{"compound": "MgBa2P2", "space_group": "#72", "method": "DFT-PBE", "magnetic moment [μB per formula unit]": 0.00}
{"compound": "Ga5Tb3O12", "space_group": "#230", "method": "TASK", "remark": "another spin order may be lower", "total magnetic moment per formula unit [μB]": 18.0}
{"compound": "TiCo4Cu", "space_group": "F-43m", "method": "PBEsol+SOC", "magnetic moment [μB/formula unit]": 4.37}
{"compound": "Fe5Co3Pd2", "space_group": "P4/mmm", "method": "DFT-PBEsol", "remark": "another spin order may be lower", "magnetic moment [μB/formula unit]": 19.90}
{"compound": "TiLu2PbO6", "space_group": "#11", "method": "DFT-r2SCAN", "net magnetic moment [μB/formula unit]": 0.00}
{"compound": "Co17Ni12", "space_group": "I-43m", "method": "DFT-r2SCAN", "net moment [μB/formula unit]": 40.00}
{"compound": "Mn4Fe2GaSn", "space_group": "Pmmm", "method": "DFT (LDA)", "remark": "another spin order may be lower", "total spin moment [μB/formula unit]": 11.17}
{"compound": "CoZnFe4O8", "space_group": "F-43m", "method": "PBE+U", "net moment per formula unit [μB]": 17.00}
{"compound": "Co2GeO5", "space_group": "#14", "method": "r2SCAN+U", "net magnetic moment [μB per formula unit]": 0.00}
{"compound": "MgCu2SiSe2S2", "space_group": "#31", "method": "HSE06+D3", "total magnetic moment per formula unit [μB]": 0.00}
{"compound": "RuPtNi2Ge2", "space_group": "P4mm", "method": "vdW-DF2", "total magnetic moment [μB/formula unit]": 0.00}
{"compound": "Ni3MgSi2", "space_group": "#194", "method": "DFT-r2SCAN", "magnetic moment [μB/formula unit]": 0.00}
{"compound": "AlGa3O6", "space_group": "#11", "method": "DFT-r2SCAN", "total spin moment [μB per formula unit]": 0.00}
{"compound": "Lu2O3", "space_group": "#167", "method": "DFT-r2SCAN", "total magnetic moment per formula unit [μB]": 0.00}
{"compound": "α-quartz-type BeF2", "method": "DFT-r2SCAN", "net moment [μB/formula unit]": 0.00}
{"compound": "MnSc3N", "space_group": "#167", "method": "DFT-PBEsol", "remark": "another spin order may be lower", "magnetic moment per formula unit [μB]": 2.81}
{"compound": "AgTaBa", "space_group": "#115", "method": "DFT-r2SCAN", "total spin moment [μB/formula unit]": 0.00}
{"compound": "AlPdSrNaS4", "space_group": "#82", "method": "DFT-HSE06", "total magnetic moment [μB/formula unit]": 0.00}
{"compound": "HfCuF6", "space_group": "R-3", "method": "TASK", "remark": "another spin order may be lower", "total magnetic moment per formula unit [μB]": 1.00}
{"compound": "ReTaS4", "space_group": "#187", "method": "DFT-r2SCAN", "magnetic moment [μB per formula unit]": 0.00}
{"compound": "Cu2Ni2Co", "space_group": "#139", "method": "DFT-PBEsol", "remark": "other calculations of this phase find no net moment", "total magnetic moment per formula unit [μB]": 2.62}
{"compound": "Pd2HoGe2", "space_group": "#129", "method": "DFT-PBEsol", "remark": "4f moments left out", "net magnetic moment [μB per formula unit]": 0.00}
{"compound": "Ca2Pd2CoNiP4", "space_group": "C222", "method": "optB88-vdW", "remark": "another spin order may be lower", "magnetic moment per formula unit [μB]": 1.02}
{"compound": "Rh6TiSi4", "space_group": "#187", "method": "DFT-r2SCAN", "M_tot [μB per formula unit]": 0.00}
{"compound": "MnHgF6", "space_group": "#12", "method": "rev-vdW-DF2", "remark": "another spin order may be lower", "net magnetic moment [μB per formula unit]": 3.00}
{"compound": "Na6Zn3As4O16", "space_group": "#220", "method": "DFT-r2SCAN", "net magnetic moment [μB/formula unit]": 0.00}
{"compound": "Cs2Sb2Co2O7", "space_group": "C2/m", "method": "PBE+U", "net moment per formula unit [μB]": 0.00}
{"compound": "GeSb2Se5", "space_group": "#10", "method": "r2SCAN+rVV10", "net magnetic moment [μB/formula unit]": 0.00}
{"compound": "CoFeCrB4", "space_group": "#44", "method": "DFT-PBE", "magnetic moment [μB/formula unit]": 0.68}
{"compound": "MoTiC2", "space_group": "#166", "method": "DFT-r2SCAN", "magnetic moment per formula unit [μB]": 0.00}
{"compound": "Gd3O(CO3)3(OH)", "space_group": "#159", "method": "DFT-r2SCAN", "remark": "the magnetic order is undecided", "total spin moment [μB/formula unit]": 0.00}
{"compound": "Cr2P3O11", "space_group": "#9", "method": "DFT-HSE06", "remark": "the magnetic order is undecided", "total magnetic moment [μB per formula unit]": 5.00}